calcium gallogermanate (space group C2, monoclinic) by r2SCAN => mean Bader effective charge Q_B of Ca 1.66 e, mean Bader effective charge Q_B of Ga 1.97 e, mean Bader effective charge Q_B of Ge 2.46 e, mean Bader effective charge Q_B of O -1.34 e
CuScTe2 (space group P-421m) by r²SCAN+rVV10 => mean Bader effective charge Q_B of Cu 0.22 e, mean Bader effective charge Q_B of Sc 1.67 e, mean Bader effective charge Q_B of Te -0.95 e
BaIr2Zn2 (space group I4/mmm) by r2SCAN => mean Bader effective charge Q_B of Ba 1.28 e, mean Bader effective charge Q_B of Ir -0.96 e, mean Bader effective charge Q_B of Zn 0.32 e
Sc-Co-Ru compound Sc8Co2Ru (space group C2/m, monoclinic) by r2SCAN => mean Bader effective charge Q_B of Sc 1.22 e, mean Bader effective charge Q_B of Co -3.05 e, mean Bader effective charge Q_B of Ru -3.64 e
Sc-Pd-Ag compound ScPd4Ag (space group C2/m, monoclinic) by r2SCAN => mean Bader effective charge Q_B of Sc 1.66 e, mean Bader effective charge Q_B of Pd -0.40 e, mean Bader effective charge Q_B of Ag -0.05 e
C34H8Cu4F20 (space group P-1, triclinic) by r²SCAN+rVV10 => mean Bader effective charge Q_B of Cu 0.48 e, mean Bader effective charge Q_B of C 0.32 e, mean Bader effective charge Q_B of H 0.08 e, mean Bader effective charge Q_B of F -0.67 e
La2ZnIn (space group P4/mmm) by r2SCAN => mean Bader effective charge Q_B of La 1.16 e, mean Bader effective charge Q_B of Zn -1.15 e, mean Bader effective charge Q_B of In -1.16 e
LiCl3 (space group P21/m) by r²SCAN+rVV10 => mean Bader effective charge Q_B of Li 0.91 e, mean Bader effective charge Q_B of Cl -0.30 e
pyrite-type CdSe2 (space group Pa-3, cubic) by r²SCAN+rVV10 => mean Bader effective charge Q_B of Cd 0.87 e, mean Bader effective charge Q_B of Se -0.44 e
indium gallium iodide (In5GaI6) (space group C2/m, monoclinic) by r²SCAN+rVV10 => mean Bader effective charge Q_B of In 0.62 e, mean Bader effective charge Q_B of Ga 0.56 e, mean Bader effective charge Q_B of I -0.61 e
Ca-Ni-Ir-Ga compound Ca2Ni3IrGa4 (space group P-4m2, tetragonal) by r2SCAN => mean Bader effective charge Q_B of Ca 1.41 e, mean Bader effective charge Q_B of Ni -0.59 e, mean Bader effective charge Q_B of Ir -1.23 e, mean Bader effective charge Q_B of Ga 0.04 e
Y3Cu2Si3 (space group Cmcm) by r2SCAN => mean Bader effective charge Q_B of Y 1.68 e, mean Bader effective charge Q_B of Cu -0.81 e, mean Bader effective charge Q_B of Si -1.14 e
Y2ZnSi (space group P21/m) by r2SCAN => mean Bader effective charge Q_B of Y 1.57 e, mean Bader effective charge Q_B of Zn -1.31 e, mean Bader effective charge Q_B of Si -1.82 e
Y-Ru-Rh compound YRuRh (space group Imma, orthorhombic) by r2SCAN => mean Bader effective charge Q_B of Y 1.64 e, mean Bader effective charge Q_B of Ru -0.69 e, mean Bader effective charge Q_B of Rh -0.95 e
Rb (space group Im-3m) by r2SCAN => mean Bader effective charge Q_B of Rb 0.00 e
Y-Mg-Ag compound Y8MgAg2 (space group C2/m, monoclinic) by r2SCAN => mean Bader effective charge Q_B of Y 0.98 e, mean Bader effective charge Q_B of Mg -2.25 e, mean Bader effective charge Q_B of Ag -2.80 e
BaAg2F5 (space group C2/m) by r²SCAN+rVV10 => mean Bader effective charge Q_B of Ag 1.01 e, mean Bader effective charge Q_B of Ba 1.74 e, mean Bader effective charge Q_B of F -0.75 e
RbBS2O8 (space group P4/ncc, tetragonal) by r2SCAN => mean Bader effective charge Q_B of Rb 0.93 e, mean Bader effective charge Q_B of B 2.45 e, mean Bader effective charge Q_B of S 4.06 e, mean Bader effective charge Q_B of O -1.44 e
RbAgCrO4 (space group P31c) by r2SCAN => mean Bader effective charge Q_B of Rb 0.90 e, mean Bader effective charge Q_B of Ag 0.76 e, mean Bader effective charge Q_B of Cr 2.16 e, mean Bader effective charge Q_B of O -0.95 e
W-Mn compound W3Mn (space group Pm-3n, cubic) by r2SCAN => mean Bader effective charge Q_B of W -0.05 e, mean Bader effective charge Q_B of Mn 0.15 e
sodium thallium beryllium chloride (NaTl3Be2Cl8) (space group P-3m1, trigonal) by r²SCAN+rVV10 => mean Bader effective charge Q_B of Na 0.88 e, mean Bader effective charge Q_B of Tl 0.79 e, mean Bader effective charge Q_B of Be 1.73 e, mean Bader effective charge Q_B of Cl -0.84 e
titanium platinum silicide (Ti2Pt3Si4) (space group Cmce, orthorhombic) by r2SCAN => mean Bader effective charge Q_B of Ti 1.33 e, mean Bader effective charge Q_B of Pt -1.84 e, mean Bader effective charge Q_B of Si 0.71 e
Na2Zr4(AsO4)3(PO4)3 (space group R32, rhombohedral) by r2SCAN => mean Bader effective charge Q_B of Na 0.92 e, mean Bader effective charge Q_B of Zr 2.81 e, mean Bader effective charge Q_B of As 2.94 e, mean Bader effective charge Q_B of P 3.91 e, mean Bader effective charge Q_B of O -1.40 e
Rb3V2Cl9 (space group P63/mmc) by r²SCAN+U+rVV10 => mean Bader effective charge Q_B of Rb 0.88 e, mean Bader effective charge Q_B of V 1.76 e, mean Bader effective charge Q_B of Cl -0.68 e
perovskite samarium manganite by r²SCAN+U => mean Bader effective charge Q_B of Sm 2.20 e, mean Bader effective charge Q_B of Mn 1.79 e, mean Bader effective charge Q_B of O -1.33 e
calcium magnesium selenide (Ca3MgSe4) (space group P4/mmm, tetragonal) by r²SCAN+rVV10 => mean Bader effective charge Q_B of Ca 1.49 e, mean Bader effective charge Q_B of Mg 1.69 e, mean Bader effective charge Q_B of Se -1.54 e
lanthanum rhodium tin antimonide (La2Rh4Sn3Sb) (space group P-4m2, tetragonal) by r2SCAN => mean Bader effective charge Q_B of La 1.61 e, mean Bader effective charge Q_B of Rh -0.97 e, mean Bader effective charge Q_B of Sn 0.22 e, mean Bader effective charge Q_B of Sb 0.00 e
Ca-Pd-Ag-Sn compound Ca2Pd3AgSn4 (space group P-4m2, tetragonal) by r2SCAN => mean Bader effective charge Q_B of Ca 1.45 e, mean Bader effective charge Q_B of Pd -0.95 e, mean Bader effective charge Q_B of Ag -0.47 e, mean Bader effective charge Q_B of Sn 0.11 e
Ba4GdMn3O12 (space group R-3m) by r²SCAN+U => mean Bader effective charge Q_B of Ba 1.61 e, mean Bader effective charge Q_B of Gd 2.13 e, mean Bader effective charge Q_B of Mn 1.97 e, mean Bader effective charge Q_B of O -1.21 e
C13H16Cl3NO7 (space group P-1, triclinic) by r²SCAN+rVV10 => mean Bader effective charge Q_B of C 0.66 e, mean Bader effective charge Q_B of H 0.10 e, mean Bader effective charge Q_B of O -1.20 e, mean Bader effective charge Q_B of N -1.30 e, mean Bader effective charge Q_B of Cl -0.16 e
La-Ag-Au compound La6Ag2Au (space group P-3m1, trigonal) by r2SCAN => mean Bader effective charge Q_B of La 0.76 e, mean Bader effective charge Q_B of Ag -1.50 e, mean Bader effective charge Q_B of Au -1.53 e
C8H4MnO4 (space group P2/c, monoclinic) by r²SCAN+rVV10 => mean Bader effective charge Q_B of Mn 1.63 e, mean Bader effective charge Q_B of H 0.06 e, mean Bader effective charge Q_B of C 0.41 e, mean Bader effective charge Q_B of O -1.30 e